Within HSE06, tetragonal Nd4Si2O7S3 (I41/amd) (remark: 4f levels left out) is found to have a computed minimum direct energy gap of 3.61 eV. HfSnO4 (Cmmm) was studied in r²SCAN, where its formation energy relative to the convex hull equals 26 meV/atom, its E_coh equals 6.31 eV atom⁻¹, its ρ equals 8.09 g/cm³ and its formation enthalpy with spin-orbit coupling equals -2.803 eV atom⁻¹.